First-principles data

formula & symmetry & functional & remark & result \\
\hline
Cr3W3B8 (chromium tungsten boride) & #2 & BEEF-vdW & another spin order may be lower & magnetic moment 0.93 μB per formula unit \\
Ti2FeIr2PdAl2 & P-4m2 & AM05 & another spin order may be lower & total spin moment 0.58 μB per formula unit \\
EuCrO4 & I41/amd & DFT-PBEsol & - & total spin moment 7.00 μB/formula unit \\
Tl2Cu7Mg16Al7Se32 & Amm2 & r2SCANh & - & magnetic moment per formula unit 0.00 μB \\
half-Heusler IrMnSb & - & revPBE & - & magnetic moment per formula unit 3.07 μB \\
Er-Co-Al compound Er11Co4Al9 & #65 & DFT (r2SCAN) & 4f moments left out; the magnetic order is undecided & net moment 0.00 μB/formula unit \\
Li-Ni-Ga compound Li2NiGa3 & #164 & DFT (r2SCAN) & - & total spin moment 0.00 μB/formula unit \\
Nb4CrSi3 & I4/mcm & DFT-PBE & - & total spin moment 0.00 μB/formula unit \\
LaCoSb2 (lanthanum cobalt antimonide) & #129 & DFT (r2SCAN) & other calculations of this phase find no net moment & total magnetic moment per formula unit 1.32 μ_B \\
Hg2Cd3SeS4 & #119 & r2SCAN+rVV10 & - & net moment 0.00 μB/formula unit \\
BeGa2GeAs4 & #121 & hybrid DFT (HSE06) & - & total spin moment 0.00 μB per formula unit \\
Fe2AgF6 & P42nm & DFT (r2SCAN) & another spin order may be lower & total spin moment 0.59 μB/formula unit \\
Co2AgCu2 & C2/m & DFT-PBE & another spin order may be lower & total magnetic moment 3.29 μB/formula unit \\
BaLu2Se4 (barium lutetium selenide) & #63 & DFT (r2SCAN) & - & magnetic moment per formula unit 0.00 μB \\
TaTeS & #160 & rev-vdW-DF2 & - & magnetic moment 0.00 μB/formula unit \\
Sr8Bi3SbTe2 & #5 & r2SCAN+rVV10 & - & total magnetic moment 0.00 μB/formula unit \\
NiPd3O4 (nickel palladium oxide) & #47 & r2SCAN+U & - & total spin moment per formula unit 0.00 μB \\
Sc-Co-Cu compound Sc3CoCu2 & #123 & DFT (LDA) & - & magnetic moment per formula unit 0.00 μB \\
HfCoGe2 & P4/nmm & DFT (r2SCAN) & - & net magnetic moment 0.00 μB per formula unit \\
ZrTiTe4 (zirconium titanium telluride) & #10 & r2SCAN+rVV10 & - & magnetic moment per formula unit 0.00 μB \\
LaSeI & R-3m & DFT-PBE & - & total magnetization 0.00 μB per formula unit \\
Cr2TaWO8 & P2 & DFT-PBEsol & - & total magnetization 0.00 μB per formula unit \\
CaAu & Pm-3m & DFT (r2SCAN) & - & net moment per formula unit 0.00 μB \\
Ba5Zr2Ti2WN10 & #75 & r2SCAN+rVV10 & - & total magnetic moment 0.00 μB per formula unit \\
Li2MgZn2Sn2S8 & #81 & DFT (r2SCAN) & - & net magnetic moment 0.00 μB/formula unit \\
RhZrTe4 & P2/m & r2SCAN+rVV10 & - & total magnetic moment per formula unit 0.00 μ_B \\
Hf2RhAuSn2 & P-4m2 & DFT (r2SCAN) & - & total spin moment 0.00 μB/formula unit \\
In2AlS4 (indium aluminum sulfide) & #227 & DFT (r2SCAN) & - & net magnetic moment 0.00 μB per formula unit \\
ScTiN2 (scandium titanium nitride) & #141 & DFT-PBEsol & - & magnetic moment 0.00 μB per formula unit \\
MnCo2PdNi4 & P-4m2 & r2SCAN-L & another spin order may be lower & total magnetic moment per formula unit 9.53 μB \\
CrAl4C4 (chromium aluminum carbide) & #11 & DFT-PBEsol & - & total magnetization 0.00 μB per formula unit \\
CaMnCl4 (calcium manganese chloride) & #10 & r2SCAN+rVV10 & other calculations of this phase find no net moment & total magnetic moment per formula unit 5.00 μB \\